Simulation summary

6H-A phase of Ba3NiSb2O9
functional: r2SCAN+U
average Bader volume per Ba atom: 22.5 Å^3
average Bader volume per Ni atom: 8.8 Å^3
average Bader volume per Sb atom: 8.9 Å^3
average Bader volume per O atom: 13.3 Å^3

B1 Br6 Y4 (space group Pbam)
functional: r2SCAN+rVV10
average Bader volume per Y atom: 15.7 Å^3
average Bader volume per B atom: 26.2 Å^3
average Bader volume per Br atom: 36.8 Å^3

C8H18N2O4 (space group C2/m)
functional: r2SCAN+rVV10
average Bader volume per C atom: 7.9 Å^3
average Bader volume per H atom: 5.4 Å^3
average Bader volume per O atom: 17.2 Å^3
average Bader volume per N atom: 10.8 Å^3

Ga1 Ge1 Ir2 Mn2 Ti2 (space group P-4m2)
functional: DFT (r2SCAN)
average Bader volume per Ti atom: 9.6 Å^3
average Bader volume per Mn atom: 12.0 Å^3
average Bader volume per Ir atom: 21.8 Å^3
average Bader volume per Ga atom: 13.3 Å^3
average Bader volume per Ge atom: 15.1 Å^3

Mn1 Nb2 V3 (space group P6_3/mmc)
functional: DFT (r2SCAN)
average Bader volume per Nb atom: 16.6 Å^3
average Bader volume per V atom: 13.0 Å^3
average Bader volume per Mn atom: 16.2 Å^3

Ba3 O12 Sr1 W2 Zn2 (space group R3m)
functional: DFT (r2SCAN)
average Bader volume per Ba atom: 21.0 Å^3
average Bader volume per Sr atom: 16.6 Å^3
average Bader volume per Zn atom: 8.6 Å^3
average Bader volume per W atom: 8.4 Å^3
average Bader volume per O atom: 12.5 Å^3

O6 Ru1 Sr4 (space group R-3c)
functional: DFT (r2SCAN)
average Bader volume per Sr atom: 16.6 Å^3
average Bader volume per Ru atom: 10.6 Å^3
average Bader volume per O atom: 14.3 Å^3

VSbF5 (space group C2/c)
functional: r2SCAN+U
average Bader volume per V atom: 10.7 Å^3
average Bader volume per Sb atom: 18.7 Å^3
average Bader volume per F atom: 15.4 Å^3

Nd3 O7 Os1 (space group Cmcm)
functional: DFT (r2SCAN)
average Bader volume per Nd atom: 16.3 Å^3
average Bader volume per Os atom: 10.8 Å^3
average Bader volume per O atom: 13.5 Å^3

Ruddlesden–Popper SrLa2Fe2O7 (space group I4/mmm)
functional: r2SCAN+U
average Bader volume per Sr atom: 16.3 Å^3
average Bader volume per La atom: 18.0 Å^3
average Bader volume per Fe atom: 7.2 Å^3
average Bader volume per O atom: 12.9 Å^3

Pb2Rh2O7 (space group Fd-3m)
functional: DFT (r2SCAN)
average Bader volume per Pb atom: 15.4 Å^3
average Bader volume per Rh atom: 11.3 Å^3
average Bader volume per O atom: 11.1 Å^3

Au1 Pt5 V4 (space group P4/mmm)
functional: DFT (r2SCAN)
average Bader volume per V atom: 9.7 Å^3
average Bader volume per Pt atom: 18.2 Å^3
average Bader volume per Au atom: 16.9 Å^3